r2SCAN+rVV10 predicts that PtK5O2Te (P4/mmm) has a net magnetic moment μ of 0.00 μ_B/atom.